DFT results

| Compound | Symmetry | Case | Theory | Result |
|---|---|---|---|---|
| Cs2Cu(SeO3)2 | C2/m | - | r2SCAN shifted to the HSE06 gap | principal refractive index at 589 nm (axis inclined 61° to c) 1.71; refractive index at 589 nm in a direction 29° from the a axis 1.75; RI at 589 nm (along b) 1.91 |
| As$_2$K$_3$LaO$_8$ | P2$_1$ | - | r²SCAN | conduction-band effective mass along b 0.51 m_0; electron effective mass m$_e$* at 32° from c 0.52 m_0; effective mass of electrons at an angle of 32° to the normal of the (100) plane 0.57 m_0 |
| Y3Ir | Cmcm | - | r²SCAN | m(Ir) 0.04 Bohr magnetons |
| CdMg$_2$S$_4$Zn | P3m1 | (0001) in-plane biaxial strain of +1.2% | LAK | directionally averaged hole effective mass (harmonic mean) 0.756 m_0 |